Simulation summary

With r2SCAN+rVV10, we obtain for MnB12H12 (C2/m, No. 12) a unit cell volume (Z = 4) of 854.0 Å³ and a volume per atom of 8.540 Å³.
With r2SCAN+rVV10, we obtain for CsGaI3 (R-3m, No. 166) a conventional cell volume (hexagonal axes, Z = 6) of 1371 Å³.
Calculations on Zn7Se3Te4 (R3m, No. 160) with PBEsol yield a volume of the unit cell (hexagonal axes, 42 atoms) of 1071 Å³.
Calculations on TiSi3O8 (C2, No. 5) with SevenNet-l3i5+D3(BJ) (machine-learned potential) yield a cell volume V of 396.5 Å³, a number of formula units Z of 2 and a volume per atom of 16.52 Å³.